First-principles data

crystal & symmetry & case & functional & remark & result \\
\hline
stannite HgCu2GeS4 & - & n-type conduction & r²SCAN + SOC & The undoped crystal's own electrons and holes change the coefficient by 10 μV/K or more up to 10¹⁸ per cm³ at 600 K and up to 10¹⁹ at 900 K, and the second set's often at heavier doping and lower temperature too. Those values hang on the gap, and on giving electrons and holes the same relaxation time. r2SCAN usually makes a gap too narrow. HSE06 gives these bands a gap of 1.09 eV & Seebeck coefficient at 900 K (doping 1e+18 per cm³) -126 μV/K; Seebeck coefficient at 900 K (doping 1e+19 per cm³) -158 μV/K; Seebeck coefficient at 900 K (doping 1e+20 per cm³) -112 μV/K \\
NiPdCu2 & Pmmn & - & r2SCAN & - & nearest neighbours (Ni–Cu) 2.52 Å; nearest neighbours (Pd–Cu) 2.57 Å \\
Sn3InAu2 & Ibam & - & r2SCAN & - & states at the Fermi level per eV per atom of its element (Au 5d) 0.10; states at the Fermi level per eV per atom of its element (In 5s) 0.13; states at the Fermi level per eV per atom of its element (In 5p) 0.34; states at the Fermi level per eV per atom of its element (Sn 5s) 0.12; states at the Fermi level per eV per atom of its element (Sn 5p) 0.41 \\
La3CuSiSe7 & P63 & La vacancy, in the growth that favours it most & r²SCAN+rVV10 with HSE06 band edges & further charges may be stable & formation energy with Fermi level in mid gap 1.22 eV \\
Hf2MgO5 & Cmcm & self-trapped hole (STH) & r2SCAN & - & trapping energy 0.79 eV; level above valence band 2.41 eV; distortion energy 1.62 eV \\
Al19.6Mg10.5Si8.2B7.3O28.8N25.6 glass & - & - & r²SCAN+rVV10 & a learned potential made the glass & electronic dielectric constant 3.26; static dielectric constant 8.48 \\
Fe6Pd12Cu & R-3 & - & r²SCAN + SOC & - & magnetic anisotropy constant -0.19 MJ/m³; magnetic anisotropy energy -0.054 meV per magnetic atom; spin magnetisation 1.01 T \\
Zn4Au3PdBa2 & P-4m2 & - & r2SCAN & - & states at the Fermi level per eV per atom of its element (Ba 5d) 0.71; states at the Fermi level per eV per atom of its element (Pd 4d) 0.17; states at the Fermi level per eV per atom of its element (Au 5d) 0.061; states at the Fermi level per eV per atom of its element (Zn 3d) 0.005 \\
Cd2HgTe3 & Cc & (010) facet & r²SCAN+rVV10 & - & surface semilocal electron affinity 4.79 eV; surface semilocal ionisation energy 5.40 eV \\
trigonal SiO2 (10-10) on a rhombohedral Sr3P2O8 (0001) substrate & - & - & r²SCAN+rVV10 & - & shortest distance across 1.72 Å \\
RuSi0.375Ge0.625 & P213 & random alloy & HSE06 & - & gaps to the conduction edge at other points (near k = (0.3, 0.22, 0)) 0.66 eV; gaps to the conduction edge at other points (near k = (0.33, 0.1, 0)) 0.66 eV \\
Ag2SiTeS4 & P1 & - & r²SCAN+rVV10 & - & elastic constant (C11) 87.0 GPa; elastic constant (C12) 48.9 GPa; elastic constant (C13) 42.5 GPa; elastic constant (C22) 65.8 GPa; elastic constant (C23) 34.5 GPa; elastic constant (C33) 44.8 GPa \\
Au4W & R-3m & - & HSE06 & - & volume 17.0 Å³/atom \\
Au5Sc & C2/m & - & HSE06 & doubtful: it includes the strain energy of another functional's geometry & formation energy -0.40 eV/atom \\
Ag2InGaTe4 & I-4 & - & r²SCAN+rVV10 & - & rms displacement along one axis at 298 K (Ag) 0.178 Å; rms displacement along one axis at 298 K (In) 0.133 Å; rms displacement along one axis at 298 K (Ga) 0.126 Å; rms displacement along one axis at 298 K (Te) 0.131 Å \\
MoY2Ra3O9 & P-3m1 & - & r2SCAN & - & energy above hull 0.0 meV/atom; cohesive energy 6.05 eV/atom; density 7.60 g/cm³; formation energy with spin-orbit coupling -3.131 eV/atom \\
RhCaGe2 & Cmcm & - & r2SCAN & - & colour CIELAB (L*) 75; colour CIELAB (a*) 4; colour CIELAB (b*) 10; colour CIELAB (C*) 11 \\
germanium-antimony-tellurium-selenium glass (27 at.% Ge, 10 at.% Sb, 29 at.% Te and 34 at.% Se) & - & - & r²SCAN+rVV10 & a learned potential made the glass; its conductivities tend to be high & Cahill-Pohl minimum thermal conductivity at 300 K 0.26 W/(m K); Cahill-Pohl minimum thermal conductivity at high temperature 0.26 W/(m K); longitudinal speed of sound 2.27 km/s; transverse speed of sound 1.21 km/s \\
2H-MoS2 & P63/mmc & P on S's site next to a vacancy of Mo & HSE06 & P_S–v_Mo(-1) can rearrange into a lower defect; P_S–v_Mo can rearrange into a lower defect & binding energy (positive if they attract) (P_S(-1) + v_Mo(0) → P_S–v_Mo(-1)) 1.43 eV \\
PtP2O2 & R-3m & at 3 GPa & r²SCAN+rVV10 & - & density 6.545 g/cm³; mean distance to the nearest neighbour 2.060 Å \\
La3SeS3 & R-3 & - & HSE06 & - & calculated band gap 0.00 eV \\
Zn2Cd3S5 & I-4m2 & - & PBEsol & - & shear modulus (Hill average) 22.52 GPa; Young's modulus (Hill average) 60.84 GPa; elastic constant C11 103.9 GPa; elastic constant C12 38.45 GPa; elastic constant C13 59.54 GPa \\
SnAuNi2 & Pmmn & - & r2SCAN & - & unscreened plasma energy of free electrons 6.18 eV; least unscreened plasma energy over polarisations 5.86 eV; lowest plasmon 13.42 eV; sunlight absorbed by an opaque piece 41 %; daylight through a 10 nm film 36 %; width of hyperbolic range 0.00 eV \\
Al8Fe4U & I4/mmm & - & r2SCAN & - & interband ε2 (3 eV) 16; interband ε2 (5 eV) 12 \\
Al3Bi5Br12 & R-3c & - & r²SCAN+rVV10 & - & distance to the next valence band 0.00 eV \\
Pd2PtSc & P4/mmm & - & HSEsol+SOC & - & lowest optical phonon at the zone centre (negative if imaginary) 132.3 cm⁻¹ \\
hexagonal ZnO (10-10) on trigonal CaSb2O6 (10-11) & - & - & r²SCAN+rVV10 with HSE06 band edges & - & valence offset (film less substrate) 1.51 eV; conduction offset (film less substrate) -0.770 eV \\
VAg7F12 & R-3 & - & r²SCAN + SOC & - & magnetic anisotropy constant -0.18 MJ/m³; magnetic anisotropy energy -0.34 meV per magnetic atom \\
Ta4Fe4Si7 & I4/mmm & - & r2SCAN & - & magnetic moment 0.00 μB/atom \\
magnesium cobalt diphosphate & C2 & - & r²SCAN+U & - & calculated band gap 3.88 eV \\
Ca3In2Si3O12 & Ia-3d & F on O's site, in the growth that favours it most & r²SCAN with HSE06 band edges & - & formation energy with Fermi level in mid gap 0.52 eV \\
Ca2NAt & R-3m & T = 300 K & r2SCAN & - & frequency below which heat is carried in 100 nm grains (50%) 66 cm-1; frequency below which heat is carried in 100 nm grains (90%) 213 cm-1 \\